Calculated properties

Formula & Space group & Theory & Conventional cell volume (10 atoms) [Å³] \\
\hline
CsAu4 & P6_3/mmc & r2SCAN+rVV10 & 329.6 \\